| compound | symmetry | case | method | remark | result | measured |
|---|---|---|---|---|---|---|
| PrTl | Pm-3m | - | r2SCAN | - | mean interband ε2 from 800 to 2500 nm 40 | - |
| KNaCuP | Pmma | - | r2SCANh | - | energy of formation -0.43 eV/atom | - |
| lindgrenite (Cu3Mo2O8(OH)2) | - | - | r2SCAN | - | energy above hull 0.0 meV/atom; cohesive energy 4.74 eV/atom; density 4.33 g/cm³ | density 4.26 g/cm³ (lindgrenite, single crystal, measured specific gravity) |
| 4H-carborundum | P6_3mc | substitutional vanadium on the silicon site complexed with substitutional gallium on the silicon site | r2SCAN | - | transition level above valence band (0/-1) 1.47 eV; transition level above valence band (-1/-2) 2.37 eV | - |
| cubic CeO2(111) covered by cubic La(111) | - | - | r2SCAN+rVV10 | - | shortest distance across 2.60 Å; interface dipole -1.07 eV | - |
| KCuPuSeS2 | P21/m | - | r2SCAN+rVV10 | - | mean Bader charge (K) 0.82 e; mean Bader charge (Cu) 0.40 e; mean Bader charge (Pu) 1.89 e; mean Bader charge (Se) -0.84 e; mean Bader charge (S) -1.13 e | - |
| bismuth oxytelluride (Bi2O2Te) | I4/mmm | substitutional antimony on the bismuth site, 10% Sb doping | HSE06 | - | computed widest gap near the Fermi level 0.409 eV; computed gap between filled and empty levels 0.409 eV | - |
| Rb2Hg(CN)4 | Fd-3m | - | r2SCAN+rVV10 | - | mean Bader basin volume (Rb) 28.3 Å³; mean Bader basin volume (Hg) 25.3 Å³; mean Bader basin volume (C) 14.9 Å³; mean Bader basin volume (N) 23.7 Å³ | - |
| strontium pyrosulfate (SrS2O7) | P-1 | conduction-band electrons | HSE06+SOC | - | Seebeck coefficient at 300 K (doping 1e+18 per cm³) -432 μV/K; Seebeck coefficient at 300 K (doping 1e+19 per cm³) -239 μV/K; Seebeck coefficient at 300 K (doping 1e+20 per cm³) -83 μV/K | - |
| BeSnSb2 | I-42d | electrons | r2SCAN+SOC | The undoped crystal's own electrons and holes change the coefficient by 10 μV/K or more up to 10¹⁹ per cm³ at 300 K, up to 10¹⁹ at 600 K and up to 10²⁰ at 900 K, and the second set's often at heavier doping and lower temperature too. Those values, of which some even have their sign reversed, hang on the gap, and on giving electrons and holes the same relaxation time. r2SCAN usually makes a gap too narrow. HSE06 gives these bands a gap of 0.37 eV | Seebeck coefficient at 600 K (doping 1e+18 per cm³) -7 μV/K; Seebeck coefficient at 600 K (doping 1e+19 per cm³) -96 μV/K; Seebeck coefficient at 600 K (doping 1e+20 per cm³) -139 μV/K; Seebeck coefficient at 600 K (doping 1e+21 per cm³) -66 μV/K | - |
| Sr3PtAl2InSi2 | Amm2 | - | rMS-RPBEl | - | density of states within about 0.2 eV of the Fermi level 0.417 states/eV per atom | - |
| Ta5Sn | Cmmm | - | PET-MAD-S 1.6 (machine-learned potential) | - | shear modulus (Hill average) 45.65 GPa; Young's modulus (Hill average) 125.1 GPa; Poisson's ratio (Hill average) 0.370; longitudinal speed of sound in a polycrystal 3.791 km/s; transverse speed of sound in a polycrystal 1.721 km/s; elastic Debye temperature 218.9 K | - |
| lead tetrafluoroberyllate (PbBeF4) | Pnma | - | r2SCAN shifted to the HSE06 gap+SOC | - | refractive index at 589 nm (along a) 1.65; refractive index at 589 nm (along b) 1.67; refractive index at 589 nm (along c) 1.65 | PbBeF4 (phase not stated): refractive index 1.62 (at 589 nm, greatest principal value), refractive index 1.612 (at 589 nm, least principal value) |
| Rb2Na3Br5 | C2/m | - | r2SCAN+rVV10 | - | hole mass (at 11° from c) 1.1 m_e; hole mass (at 11° from the normal to the bc plane) 5.5 m_e; hole mass (along b) 13 m_e | - |
| Tl2SiS3 | C2/m | in the unit cell of Cs2SiS3 | HSE06 | - | computed smallest direct gap 3.374 eV | unstrained Tl2SiS3 (P-1): band gap 2.6 eV |
| CaRh3SiGe | P-6m2 | - | HSE06 | - | lowest optical phonon at the zone centre (negative if imaginary) 81.97 cm⁻¹ | - |